First-principles data

* murdochite-type Ni<sub>6</sub>MnO<sub>8</sub>: r2SCAN+U (remark: the magnetic order is undecided) net magnetisation 3.0 μB per formula unit
* SrMn2AsP in I4mm: DFT-r2SCAN net magnetic moment per f.u. 0.00 Bohr magnetons
* CuAsF<sub>5</sub> in C2/c, no. 15: rVV10 (remark: not the ground state) magnetic moment 1.00 μB/formula unit
* Ni<sub>6</sub>Sn<sub>2</sub>GeSi in P-6m2, no. 187: DFT-PBEsol net moment per formula unit 0.00 μB
* PdSBr in C2/m, no. 12: optB86b-vdW total spin moment 0.00 μB per formula unit
* Rh<sub>2</sub>Ni<sub>3</sub> in R-3m, no. 166: LDA (VWN) magnetic moment 2.87 μB/formula unit
* Lu<sub>2</sub>RuAl in Amm2, no. 38: DFT-r2SCAN magnetic moment per formula unit 0.00 μB
* luzonite-type Ga<sub>3</sub>AlAs<sub>4</sub>: DFT-r2SCAN magnetic moment per formula unit 0.00 μB
* ZnAlON in Pmn2<sub>1</sub>, no. 31: DFT-r2SCAN net moment 0.00 μB/formula unit
* strontium chromium manganese fluoride (SrCrMn2F8) in Cmmm: DFT-PBEsol (remark: not the ground state) net moment per formula unit 14.00 μB
* Tl3La2UTe6 in C2/m: r2SCAN+rVV10 net magnetic moment 0.00 μB/formula unit
* Cu<sub>2</sub>IrMoRe<sub>2</sub>S<sub>8</sub> in I-42m, no. 121: DFT-r2SCAN total spin moment per formula unit 0.00 μB